According to DFT (r2SCAN), monoclinic TiGeSi (C2/c, No. 15) has an absorptive part of the interband relative permittivity at 0.5 eV of 24, an absorptive part of the interband relative permittivity at 0.75 eV of 28, an absorptive part of the interband relative permittivity at 1 eV of 28, an absorptive part of the interband relative permittivity at 1.25 eV of 26, an absorptive part of the interband relative permittivity at 1.5 eV of 23 and an absorptive part of the interband relative permittivity at 2 eV of 22.
According to DFT (r2SCAN), rhombohedral ScZr₄Se₈ (R-3m, No. 166) has an absorptive part of the interband relative permittivity at 3 eV of 4.0 and an absorptive part of the interband relative permittivity at 5 eV of 9.8.
At the DFT (r2SCAN) level, cubic CoZnSb (F-43m, No. 216) shows an absorptive part of the interband relative permittivity at 3 eV of 17 and an absorptive part of the interband relative permittivity at 5 eV of 10.
According to DFT (r2SCAN), orthorhombic Ca₆CuIn₅ (Cmmm, No. 65) has an absorptive part of the interband relative permittivity at 3 eV of 8.1 and an absorptive part of the interband relative permittivity at 5 eV of 4.8.
At the DFT (r2SCAN) level, tetragonal ScZrRuAl (P4mm, No. 99) shows an absorptive part of the interband relative permittivity at 0.5 eV of 16, an absorptive part of the interband relative permittivity at 0.75 eV of 32, an absorptive part of the interband relative permittivity at 1 eV of 36, an absorptive part of the interband relative permittivity at 1.25 eV of 36, an absorptive part of the interband relative permittivity at 1.5 eV of 33 and an absorptive part of the interband relative permittivity at 2 eV of 30.
At the DFT (r2SCAN) level, Y2Ni3P (Fmmm) shows an absorptive part of the interband relative permittivity at 3 eV of 8.5 and an absorptive part of the interband relative permittivity at 5 eV of 6.7.
According to DFT (r2SCAN), orthorhombic CaPtGe₂ (Cmcm, No. 63) has an absorptive part of the interband relative permittivity at 3 eV of 11 and an absorptive part of the interband relative permittivity at 5 eV of 8.4.
According to r2SCAN+rVV10, tetragonal La₅Sb₂AsN (P4/mmm, No. 123) has an absorptive part of the interband relative permittivity at 0.5 eV of 19, an absorptive part of the interband relative permittivity at 0.75 eV of 17, an absorptive part of the interband relative permittivity at 1 eV of 12, an absorptive part of the interband relative permittivity at 1.25 eV of 7.8, an absorptive part of the interband relative permittivity at 1.5 eV of 4.6 and an absorptive part of the interband relative permittivity at 2 eV of 6.7.
At the DFT (r2SCAN) level, orthorhombic Pd₆Au₅Te (Immm, No. 71) shows an absorptive part of the interband relative permittivity at 0.5 eV of 72, an absorptive part of the interband relative permittivity at 0.75 eV of 58, an absorptive part of the interband relative permittivity at 1 eV of 40, an absorptive part of the interband relative permittivity at 1.25 eV of 33, an absorptive part of the interband relative permittivity at 1.5 eV of 28 and an absorptive part of the interband relative permittivity at 2 eV of 17.
According to DFT (r2SCAN), hexagonal SrZn₂Ga₃ (P6/mmm, No. 191) has an absorptive part of the interband relative permittivity at 3 eV of 14 and an absorptive part of the interband relative permittivity at 5 eV of 4.0.
According to DFT (r2SCAN), triclinic Ag₂AuSn₂ (P-1, No. 2) has an absorptive part of the interband relative permittivity at 3 eV of 11 and an absorptive part of the interband relative permittivity at 5 eV of 4.8.
According to DFT (r2SCAN), orthorhombic MnFe₃Al₂ (Cmmm, No. 65) has an absorptive part of the interband relative permittivity at 0.5 eV of 75, an absorptive part of the interband relative permittivity at 0.75 eV of 56, an absorptive part of the interband relative permittivity at 1 eV of 43, an absorptive part of the interband relative permittivity at 1.25 eV of 36, an absorptive part of the interband relative permittivity at 1.5 eV of 28 and an absorptive part of the interband relative permittivity at 2 eV of 19.
At the DFT (r2SCAN) level, tetragonal Sc₂VGaC (P4/mmm, No. 123) shows an absorptive part of the interband relative permittivity at 3 eV of 16 and an absorptive part of the interband relative permittivity at 5 eV of 8.6.
According to DFT (r2SCAN), Mg3Zr (Pm-3m) has an absorptive part of the interband relative permittivity at 3 eV of 17 and an absorptive part of the interband relative permittivity at 5 eV of 3.9.
According to DFT (r2SCAN), orthorhombic TbWC₂ (Pnma, No. 62) has an absorptive part of the interband relative permittivity at 3 eV of 14 and an absorptive part of the interband relative permittivity at 5 eV of 9.3.
At the DFT (r2SCAN) level, tetragonal LaRuSiN (P4/nmm, No. 129) shows an absorptive part of the interband relative permittivity at 0.5 eV of 27, an absorptive part of the interband relative permittivity at 0.75 eV of 46, an absorptive part of the interband relative permittivity at 1 eV of 20, an absorptive part of the interband relative permittivity at 1.25 eV of 11, an absorptive part of the interband relative permittivity at 1.5 eV of 6.8 and an absorptive part of the interband relative permittivity at 2 eV of 8.7.
At the DFT (r2SCAN) level, rhombohedral Ca₃Ta₃WN₈ (R-3m, No. 166) shows an absorptive part of the interband relative permittivity at 0.5 eV of 19, an absorptive part of the interband relative permittivity at 0.75 eV of 7.2, an absorptive part of the interband relative permittivity at 1 eV of 2.6, an absorptive part of the interband relative permittivity at 1.25 eV of 1.3, an absorptive part of the interband relative permittivity at 1.5 eV of 1.5 and an absorptive part of the interband relative permittivity at 2 eV of 1.7.
According to DFT (r2SCAN), tetragonal YCuIn₂ (I4/mmm, No. 139) has an absorptive part of the interband relative permittivity at 0.5 eV of 47, an absorptive part of the interband relative permittivity at 0.75 eV of 43, an absorptive part of the interband relative permittivity at 1 eV of 46, an absorptive part of the interband relative permittivity at 1.25 eV of 47, an absorptive part of the interband relative permittivity at 1.5 eV of 33 and an absorptive part of the interband relative permittivity at 2 eV of 25.
According to DFT (r2SCAN), orthorhombic Sc₂ZrNiAg₂Al₃ (Amm2, No. 38) has an absorptive part of the interband relative permittivity at 0.5 eV of 65, an absorptive part of the interband relative permittivity at 0.75 eV of 38, an absorptive part of the interband relative permittivity at 1 eV of 29, an absorptive part of the interband relative permittivity at 1.25 eV of 28, an absorptive part of the interband relative permittivity at 1.5 eV of 23 and an absorptive part of the interband relative permittivity at 2 eV of 16.
At the DFT (r2SCAN) level, rhombohedral BaCuGe₂ (R-3m, No. 166) shows an absorptive part of the interband relative permittivity at 0.5 eV of 15, an absorptive part of the interband relative permittivity at 0.75 eV of 18, an absorptive part of the interband relative permittivity at 1 eV of 21, an absorptive part of the interband relative permittivity at 1.25 eV of 25, an absorptive part of the interband relative permittivity at 1.5 eV of 22 and an absorptive part of the interband relative permittivity at 2 eV of 17.
According to DFT (r2SCAN), Gd2Co2Hg (Cmmm) has an absorptive part of the interband relative permittivity at 0.5 eV of 55, an absorptive part of the interband relative permittivity at 0.75 eV of 42, an absorptive part of the interband relative permittivity at 1 eV of 30, an absorptive part of the interband relative permittivity at 1.25 eV of 22, an absorptive part of the interband relative permittivity at 1.5 eV of 19 and an absorptive part of the interband relative permittivity at 2 eV of 18.
At the DFT (r2SCAN) level, orthorhombic ErOsB₄ (Pbam, No. 55) shows an absorptive part of the interband relative permittivity at 3 eV of 13 and an absorptive part of the interband relative permittivity at 5 eV of 12.
According to DFT (r2SCAN), hexagonal ZrIrIn (P-62m, No. 189) has an absorptive part of the interband relative permittivity at 0.5 eV of 33, an absorptive part of the interband relative permittivity at 0.75 eV of 39, an absorptive part of the interband relative permittivity at 1 eV of 27, an absorptive part of the interband relative permittivity at 1.25 eV of 15, an absorptive part of the interband relative permittivity at 1.5 eV of 11 and an absorptive part of the interband relative permittivity at 2 eV of 22.
At the r2SCAN+rVV10 level, Y4S3 (R-3m) shows an absorptive part of the interband relative permittivity at 0.5 eV of 72, an absorptive part of the interband relative permittivity at 0.75 eV of 56, an absorptive part of the interband relative permittivity at 1 eV of 38, an absorptive part of the interband relative permittivity at 1.25 eV of 35, an absorptive part of the interband relative permittivity at 1.5 eV of 20 and an absorptive part of the interband relative permittivity at 2 eV of 8.3.